First-principles data

Crystal & Symmetry & Case & Theory & Remark & Result \\
\hline
Cd4Se3S & Pmn21 & at 300 K & r2SCAN+rVV10 & - & a-axis lattice thermal conductivity of a single 100 nm grain 2.1 W m⁻¹ K⁻¹; lattice thermal conductivity along the b axis within a single 100 nm grain 2.1 W m⁻¹ K⁻¹; intragrain lattice thermal conductivity along c for a grain size of 100 nm 2.3 W m⁻¹ K⁻¹ \\
C$_{7}$H$_{7}$MgNO$_{6}$ & C2/c, monoclinic & - & HSE06 hybrid DFT & - & calculated band gap 4.91 eV \\
Rb$_{2}$LiNiF$_{6}$ & Fm-3m, cubic & spins alternating (111) planes & DFT (PBEsol) & - & atomic volume 13.2 Å³/atom \\
(110)-oriented IrNi$_{5}$Zn$_{4}$ surface & P4/mmm, tetragonal & 5.6 Å film & r2SCAN meta-GGA & - & WF 4.72 eV \\
CoRu3 & P63/mmc & - & r2SCAN meta-GGA & - & antiferromagnetic transition temperature 81 K; magnetic transition temperature (MFA) 153 K; Curie–Weiss temperature -224 K \\
interface between PtTe$_{2}$ and GaN(10-10) & - & - & r2SCAN with HSE06 band edges & this method failed its lab check & electron barrier height 1.41 eV; hole barrier height 1.74 eV \\
Zr$_{6}$IrSe$_{2}$ & P-62m, hexagonal & - & r2SCAN meta-GGA & - & V$_{zz}$(Se) -4.72 ×10²¹ V/m²; asymmetry parameter of the electric field gradient at Se 0.00 \\
Zn$_{2}$OS & I-42d, tetragonal & sulfur-site vacancy (V$_\text{S}$) & r2SCAN with HSE06 band edges & further charges may be stable & zero-phonon line for hole capture in charge state 0 1.62 eV; reorganization energy for hole capture by the q = 0 defect 1.04 eV; average phonon energy for hole capture in charge state 0 21 meV; lower-bound Huang-Rhys factor for capture of a hole by the defect with charge 0 49.0; classical barrier for nonradiative hole capture in charge state 0 0.08 eV; free-to-bound emission peak (radiative hole capture, initial q = 0) 0.59 eV \\
Rh$_{4}$HfMgSc$_{2}$ & No. 166 & - & r2SCAN meta-GGA & - & Im ε$_{inter}$ at ħω = 3 eV 9.2; Im ε$_{inter}$ at ħω = 5 eV 14 \\
ZrTiAu & I4mm, tetragonal & - & TASK & - & DOS within ~0.2 eV of E$_{F}$ 0.416 states/eV per atom; Fermi velocity averaged over the Fermi surface 4.110 10⁵ m/s \\
ordered Ga$_{0.875}$Al$_{0.125}$As & F-43m, cubic & - & HSE06 with spin–orbit coupling & - & carrier concentration n = p in the undoped material at 900 K 2.4e+15 cm^-3 \\
Ta$_{6}$Nb & R-3, rhombohedral & - & r2SCAN+rVV10 & - & calculated band gap 0.00 eV \\
Tl2Zn2CrSe4 & C2/m & - & r2SCAN+rVV10 shifted to the HSE06 gap & - & long-wavelength refractive index 2.79; optical permittivity ε$_{opt}$ 7.77; refractive index at 589 nm 3.14; birefringence Δn at long wavelengths 0.103; 589 nm birefringence 0.282; direct absorption onset at α = 1 μm⁻¹ 2.27 eV \\
La$_{2}$CoN & Immm, orthorhombic & - & r2SCAN+rVV10 & - & minimum cobalt–nitrogen bond distance d$_{min}$ 1.83 angstrom; minimum lanthanum–nitrogen bond distance d$_{min}$ 2.52 angstrom \\
Sc$_{2}$PdPt$_{9}$ & P4/mmm, tetragonal & - & r2SCAN meta-GGA & - & Im ε$_{inter}$ at ħω = 3 eV 17; Im ε$_{inter}$ at ħω = 5 eV 8.2 \\
CrSbSe$_{3}$ & P2$_{1}$/m, monoclinic & at 600 K & r2SCAN+rVV10 & - & median mean free path Λ of thermal energy carriers 31 nm; median group velocity of heat-carrying phonons 2.0 km/s; τ$_{median}$ of heat-conducting phonons 13 ps \\